Calculated properties

AgPd12B4 [Im-3] by r2SCAN -> bulk modulus B 161 GPa
PtZnSr3O6 [R-3c] by r2SCAN -> energy separation between the two highest valence bands 0.09 eV
YSbO4 [I4_1/a] by MACE-MPA-0 (machine-learned potential) (remark: without LO-TO splitting) -> top zone-centre optical mode 697 cm^-1
TiLi2K2Se4 [C222] by B3PW91 -> theoretical lowest direct band-gap energy E_dir 3.180 eV, median energy of optical transitions 6.975 eV
Ru3Ti/a-ZrO2 by r²SCAN with HSE06 band edges (remark: a learned potential made the glass; doubtful) -> E_F − E_v at the interface 3.632 eV
Ir2WV [Cmmm] by r2SCAN -> real part of the relative permittivity at 633 nm 11, ε″(633 nm) 29
NH4I [P4/nmm] by r2SCAN -> r2SCAN-calculated gap in the absence of spin-orbit effects 4.23 eV
non-crystalline Nb11.9Ta9Ti9O70.1 by r2SCAN (remark: a learned potential made the glass) -> dielectric constant κ (static) 23.767
AgNaFr2S2 [C2/m] by r2SCAN -> density ρ 4.949 g/cc, mean nearest-neighbour (NN) spacing 2.819 Å, average distance from Ag to its 2 nearest neighbors 2.364 Å, average distance from Na to its 2 nearest neighbors 2.620 Å
GaAl7N4P4 [Cm], neutral P vacancy (site 4 of 4), 48-atom cell by r2SCAN -> net spin magnetization integrated over the cell 0.968 μ_B, largest atomic spin magnetic moment 0.127 μ_B
PuInKCl5 [P-1] by r²SCAN+rVV10 -> formation energy from the elements -2.0 eV/atom
Ni7SbP2 [I4/mmm] by r2SCAN -> shear modulus G 62.7 GPa, Young's modulus 170 GPa, Poisson's ratio σ 0.35, density ρ 8.21 g/cc, bulk modulus of elasticity 195 GPa, elastic anisotropy index Aᵁ 1.3
Au6AgMg [P-6m2] by r2SCAN -> shear modulus G 24.9 GPa, Young's modulus 70.2 GPa, Poisson's ratio σ 0.41, density ρ 15.7 g/cc, bulk modulus of elasticity 132 GPa, elastic anisotropy index Aᵁ 0.24
InAl3N2As2 [Cm] by PBEsol -> formation energy from the elements -0.4 eV/atom
PtNiCo6 [Fm-3m] by r2SCAN -> net magnetic moment μ 1.6 μ_B/atom
rock-salt ThSe(100) grown on zinc-blende AlSb(110) by r²SCAN+rVV10 -> shortest distance across the interface 2.66 Å, interfacial dipole energy -1.64 eV